B2Ru5Sc2Sn [P4/mbm] was studied in r²SCAN, where its λ at the reflectance dip equals 590 nm and its reflectance at the dip equals 38 %. NiOsSc2 [P4/mmm] was studied in PBEsol, where its average Fermi velocity equals 4.676 10⁵ m/s, its G_VRH equals 69.32 GPa, its Hill-averaged Young's modulus equals 179.3 GPa, its C11 equals 258.3 GPa, its C12 equals 95.25 GPa and its C13 equals 89.71 GPa.